Calculated properties

* Rh-Pd-Pt compound RhPdPt₂ (space group R3̄m, no. 166): r2SCAN energy above hull 6 meV/atom, cohesive energy 5.25 eV/atom, states at Fermi level 1.17 per eV per atom, unenhanced Sommerfeld coefficient 11.00 mJ/(mol K²), density 16.69 g/cm³, formation energy with spin-orbit coupling -0.032 eV/atom
* Ru-Ir compound RuIr₄ (space group I4/m, no. 87): PBEsol+DMFT electronic heat capacity coefficient γ 11.125 mJ/(mol K²)
* titanium palladium antimonide Ti₆PdSb (space group Pm3̄, no. 200): r2SCAN energy above hull 4 meV/atom, cohesive energy 4.73 eV/atom, states at Fermi level 0.75 per eV per atom, unenhanced Sommerfeld coefficient 14.16 mJ/(mol K²), density 6.37 g/cm³, formation energy with spin-orbit coupling -0.388 eV/atom
* Co-Ni-Pd compound Co₄NiPd₃ (space group P6̄m2, no. 187): PBEsol+DMFT electronic heat capacity coefficient γ 235.60 mJ/(mol K²)
* CuSn2Sb3 (space group Cc): r²SCAN, harmonic, at constant volume harmonic heat capacity at 298 K by r2SCAN 144.6 J/(mol K)
* LaCu2GaSn (space group P4/nmm): r2SCAN energy above hull 0.0 meV/atom, cohesive energy 4.07 eV/atom, states at Fermi level 0.39 per eV per atom, unenhanced Sommerfeld coefficient 4.65 mJ/(mol K²), density 7.60 g/cm³, formation energy with spin-orbit coupling -0.510 eV/atom
* copper gold silicide CuAu₅Si (space group P4/mmm, no. 123): r2SCAN energy above hull 50 meV/atom, cohesive energy 3.65 eV/atom, states at Fermi level 0.33 per eV per atom, unenhanced Sommerfeld coefficient 5.46 mJ/(mol K²), density 15.13 g/cm³, formation energy with spin-orbit coupling 0.009 eV/atom
* amorphous Sb40As20Te40: r²SCAN+rVV10 (remark: a learned potential made the glass) vibrational entropy at 300 K 5.77 k_B per atom, zero-point energy 19.0 meV/atom